First-principles data

Formula; Symmetry; Functional; Result
Mg5Ga; Amm2; DFT (r2SCAN); DOS(EF) 0.37 per eV per atom
LaTiBi; P4/nmm; DFT (r2SCAN); bulk modulus 66 GPa